DFT results

Q: What does r2SCAN give for skutterudite IrSb3?
A: The volume of the unit cell is 812.5 Å³, the number of atoms in the cell is 32 and the volume per atom is 25.39 Å³.

Task: estimate the AM05 result for Zn2SSe in P-4m2, tetragonal.
Answer: volume of the conventional unit cell (4 atoms) 83.75 Å³

Q: What does SevenNet-0 (machine-learned potential) give for Mo12Co3Ir in Fm-3?
A: The cell volume V (64 atoms) is 961.4 Å³ and the volume per atom is 15.02 Å³.

Task: estimate the HSE06 result for Ra3BaF8 in Pm-3m, cubic.
Answer: volume of the unit cell (12 atoms) 256.3 Å³

Task: estimate the r2SCAN result for NaLaO4 in P-1, triclinic.
Answer: volume of the unit cell (Z = 4) 312.5 Å³

Task: estimate the OFR2 result for Ta3AgAu2 in C2/m.
Answer: volume of the unit cell (12 atoms) 204.0 Å³

Q: What does r2SCAN give for RhNb8 in I4/mmm, tetragonal?
A: The unit-cell volume is 314.3 Å³, the number of atoms in the cell is 18 and the volume per atom is 17.46 Å³.

Q: What does r2SCAN give for Sc2ZnS in Cmcm?
A: The unit-cell volume (Z = 4) is 297.1 Å³.

Task: estimate the r2SCAN result for Pt3Te2 in C2/c, monoclinic.
Answer: unit cell volume 401.0 Å³ and number of atoms in the cell 20

Q: What does r2SCAN give for spinel Al2CdO4 in Fd-3m, cubic?
A: The conventional cell volume (56 atoms) is 587.4 Å³.

Q: What does MACE-MPA-0 (machine-learned potential) give for Sr2Sb2O2S3 in C2/m, monoclinic?
A: The unit cell volume is 406.1 Å³, the number of formula units Z is 2 and the volume per atom is 22.56 Å³.

Q: What does SCAN give for Heusler SnAg2Li?
A: The unit cell volume is 285.7 Å³ and the number of formula units Z is 4.

Task: estimate the r2SCAN+U result for Cs3SrPu2Cl9 in P-3m1.
Answer: cell volume V 544.9 Å³ and number of formula units Z 1

Task: estimate the r2SCAN result for BeRbSbF6 in P21, monoclinic.
Answer: unit cell volume (Z = 2) 305.3 Å³

Q: What does PBE give for antifluorite Li2S in Fm-3m?
A: The cell volume is 186.4 Å³, the number of formula units Z is 4 and the volume per atom is 15.53 Å³.

Task: estimate the PBE result for HfSiTe4 in Cmc21, orthorhombic.
Answer: unit cell volume (Z = 4) 736.1 Å³